Simulation summary

compound	case	functional	remark	standard deviation over sites of the vertical charge transition level above the VBM, charge 0 to +1 [eV]
melt-quenched amorphous Zr₂Al₂O₇	N_O defect	HSE06	this method missed its lab check; a learned potential made the glass; often inside a band	0.07